At the hybrid DFT (HSE06) level, the C-Sc pair (C_N–Sc_Al) in 2H-AlN (remark: shallow levels aren't counted) shows a min. stable charge state of -1 e.
According to DFT (r2SCAN), Y3Sb5O12 in I2_13, No. 199 has an E_form of -2.1 eV per atom.
At the M05-2X level, MgCd7SSe7 in P3m1, No. 156 shows a calculated min. direct gap of 4.027 eV.
According to r2SCAN+rVV10, La2MgSb2 in P4/mbm, No. 127 has an ε2 at 0.5 eV excluding the intraband (Drude) term of 22, an ε2 at 0.75 eV excluding the intraband (Drude) term of 8.2, an ε2 at 1 eV excluding the intraband (Drude) term of 8.2, an ε2 at 1.25 eV excluding the intraband (Drude) term of 17, an ε2 at 1.5 eV excluding the intraband (Drude) term of 21 and an ε2 at 2 eV excluding the intraband (Drude) term of 18.
According to r2SCAN+rVV10, La3YTe6 in Pnnm, No. 58 has an electron density-of-states effective mass of 0.40 mₑ, an effective density of states at the conduction band edge at 300 K of 6.5e+18 cm^-3, a CB1–CB2 separation of 0.17 eV, an effective mass of a hole (m*h) of 0.41 mₑ, a valence band DOS mass of 0.45 mₑ and a valence band effective density of states Nv at 300 K of 7.7e+18 cm^-3.
According to PET-OMat-S (machine-learned potential), Cd5Li4 in I4/mmm, No. 139 has an E_form of -0.2 eV per atom.
At the DFT (r2SCAN) level, ZnIn4 in I4/m, No. 87 shows a L* of 97, a colour parameter a* of 0.00, a CIE 1976 b* coordinate of 0.00 and a C*ab of 0.00.
According to DFT (r2SCAN), CaY2Al6 in P6/mmm has a density of states at the Fermi level of 0.38 per eV per atom.
At the r2SCAN+U level, NiSb2O4 in P42/mbc shows an average Ni Bader charge of 1.36 e, an average Sb Bader charge of 1.90 e and an average O Bader charge of -1.29 e.
At the DFT (r2SCAN) level, Hf3Zr3AlBi2 in P-62m, No. 189 shows an electric field gradient (EFG) Vzz at hafnium nuclei of -2.41 ×10²¹ V/m², a Hf-site field-gradient asymmetry parameter of 0.26, an abs(CQ) for Hf of 196 MHz, a highest zero-field quadrupole resonance frequency of the Hf nuclei of 41.8 MHz, an electric field gradient (EFG) Vzz at zirconium nuclei of -8.78 ×10²¹ V/m² and a Zr-site field-gradient asymmetry parameter of 0.51.
At the DFT (r2SCAN) level, a neutral Ti-site vacancy (V_Ti) in NiTi3S6 in R-3, No. 148 (site 3b at 0 0 0.5, Ti-rich) shows a formation energy without structural relaxation of 5.06 eV.
At the DFT (r2SCAN) level, DyRu2Zn20 in Fd-3m, No. 227 shows a mean Bader atomic volume of dysprosium of 16.6 Å^3, a mean Bader atomic volume of ruthenium of 17.1 Å^3 and a mean Bader atomic volume of zinc of 14.8 Å^3.
At the DFT (r2SCAN) level, SrNi2Ir3 in P6/mmm, No. 191 shows a 3d orbital population per Ni atom (occupied states) of 8.8, a nickel 3d band centre (filled states only, Fermi level at zero) of -1.77 eV, a 5d orbital population per Ir atom (occupied states) of 8.0 and an iridium 5d band centre (filled states only, Fermi level at zero) of -2.90 eV.
According to DFT (r2SCAN), Cu2PO4 in P-1 (at 300 K) has a median group velocity vg of the heat carriers of 2.0 km s⁻¹.
According to DFT (r2SCAN), Fe3RhSb8 in P2/m, No. 10 has a total magnetic moment per atom of 0.1 μB per atom.
At the DFT (r2SCAN) level, LaHSe in P6_3/mmc, No. 194 shows a 5d orbital population per La atom (occupied states) of 1.9, a 4f orbital population per La atom (occupied states) of 0.2, a normalized first moment of the occupied La 4f projected density of states about the VBM of -0.82 eV, a 1s orbital population per H atom (occupied states) of 1.1, a normalized first moment of the occupied H 1s projected density of states about the VBM of -1.63 eV and a 4p orbital population per Se atom (occupied states) of 4.6.